Simulation summary

crystal & symmetry & method & result \\
\hline
Sr3Sn4S7 & Cm & r2SCAN+rVV10 & unit cell volume 733.0 Å³; number of atoms in the cell 28 \\
InGaAl2P4 & R3m, No. 160 & GFN1-xTB (tight binding) & unit cell volume (hexagonal axes) 1088 Å³; number of formula units Z 6 \\
CuAu3Al2 & C2/m, No. 12 & DFT (r2SCAN) & unit cell volume (Z = 4) 381.1 Å³ \\
Ta5Ru & C2/m, No. 12 & DFT (r2SCAN) & unit cell volume (Z = 2) 206.3 Å³ \\
ThRu2Ge2 & I4/mmm, No. 139 & AM05 & unit cell volume 178.3 Å³; number of atoms in the cell 10 \\
Cd4HgTe5 & R3m & DFT-PBEsol & unit cell volume (hexagonal axes) 1027 Å³; number of formula units Z 3 \\
spinel iron(II) orthogermanate & - & revTPSS & unit cell volume (56 atoms) 593.0 Å³ \\
ScRu4Sn3 & I4/mmm & DFT (r2SCAN) & unit cell volume (Z = 2) 259.8 Å³ \\
Hf3SnSe6Te2 & P2/m, No. 10 & HSE06+D3(BJ) & unit cell volume (Z = 1) 308.6 Å³ \\
HoFe3BC & P63/mmc, No. 194 & DFT (r2SCAN) & unit cell volume (Z = 2) 128.9 Å³ \\
Ta3Ru & Immm, No. 71 & r2SCAN+SOC & unit cell volume (Z = 2) 134.1 Å³ \\
Na3MnSc2Se6 & C2/m, No. 12 & DFT (r2SCAN) & unit cell volume 539.8 Å³; number of atoms in the cell 24 \\